r²SCAN gives orthorhombic lanthanum yttrium oxide (LaY7O12) (#24) a wavenumber of the most intense infrared band of 350 cm-1, an intensity of the strongest IR band of 2551 km/mol, a sum of IR intensities of 17037 km/mol and a maximum polar-mode LO frequency ωLO of 612 cm-1.
r²SCAN predicts that migration of the silver interstitial in ordered ferroelectric Hf0.5Zr0.5O2 (+1 charge state) (remark: this method missed its lab check) has a migration energy Em parallel to [1 0 0] of 1.24 eV.